TiCu2Al (Fm-3m, #225) by SOGGA -> volume of the unit cell (16 atoms) 210.4 Å³
CdGeO3 (R-3c) by PBEsol+D3 -> volume of the unit cell (hexagonal axes) 309.7 Å³, number of atoms in the cell 30
MgAtBr (C2/m, #12) by r²SCAN+rVV10 -> volume of the unit cell (12 atoms) 386.0 Å³
Sc5MoTcC7 (Amm2) by r2SCAN meta-GGA -> volume of the unit cell 349.7 Å³, number of formula units Z 2
La2NiSn (Pnma, #62) by DFT (PBEsol) -> volume of the unit cell 429.3 Å³, number of atoms in the cell 16, volume per atom 26.83 Å³
AlYO3 (P3m1, #156) by PW91 -> volume of the unit cell 62.65 Å³, number of atoms in the cell 5, volume per atom 12.53 Å³
Ag2CuSbS4 (I-42m, #121) by DFT-LDA -> volume of the unit cell (Z = 2) 337.1 Å³, volume per atom 21.07 Å³
NaAgSe (Pnma, #62) by r2SCAN meta-GGA -> volume of the unit cell (12 atoms) 255.8 Å³